| Formula | Symmetry | Functional | Remark | Result |
|---|---|---|---|---|
| CaTiPt2Al | I-4m2 | r2SCAN | metallic, and in good metals electrons carry most of the heat | electron thermal conductivity k<sub>e</sub> at room temperature (WF law) 13 W m⁻¹ K⁻¹; Pugh's ratio B/G 3.65; speed of sound (longitudinal) 4.29 km/s; shear wave velocity 1.92 km/s; average sound velocity 2.17 km/s; Debye temperature θ<sub>D</sub> 241 K; minimum lattice thermal conductivity 0.63 W m⁻¹ K⁻¹ |
| SnAu<sub>2</sub>Y<sub>2</sub> | P4<sub>2</sub>/mnm, no. 136 | r2SCAN | metallic, and in good metals electrons carry most of the heat | electron thermal conductivity k<sub>e</sub> at room temperature (WF law) 17 W m⁻¹ K⁻¹; Pugh's ratio B/G 2.36; speed of sound (longitudinal) 3.70 km/s; shear wave velocity 1.93 km/s; average sound velocity 2.15 km/s; Debye temperature θ<sub>D</sub> 224 K; minimum lattice thermal conductivity 0.51 W m⁻¹ K⁻¹ |
| Ba2TaSe2S2 | I4/mmm | r²SCAN+rVV10 | metallic, and in good metals electrons carry most of the heat | electronic thermal conductivity at room temperature from the Wiedemann–Franz law (r2SCAN) 8.4 W m⁻¹ K⁻¹; Pugh's ratio B/G 1.96; speed of sound (longitudinal) 4.29 km/s; shear wave velocity 2.37 km/s; average sound velocity 2.64 km/s; Debye temperature θ<sub>D</sub> 262 K; minimum lattice thermal conductivity 0.56 W m⁻¹ K⁻¹ |
| Heusler InPd<sub>2</sub>Sc | - | r2SCAN | metallic, and in good metals electrons carry most of the heat | electron thermal conductivity k<sub>e</sub> at room temperature (WF law) 44 W m⁻¹ K⁻¹; Pugh's ratio B/G 3.01; speed of sound (longitudinal) 4.64 km/s; shear wave velocity 2.23 km/s; average sound velocity 2.50 km/s; Debye temperature θ<sub>D</sub> 287 K; minimum lattice thermal conductivity 0.75 W m⁻¹ K⁻¹ |